r2SCAN+rVV10 gives tetragonal SrRa₂I₆ (space group I4/mmm, tetragonal) a density of 5.08 g/cm³, an energy above competing phases of 53 meV/atom and a cohesive energy of 3.53 eV/atom.
r2SCAN+rVV10 predicts that LiHgPO4 (space group P-421m) has a shear modulus of 29 GPa and a Young's modulus of 80 GPa.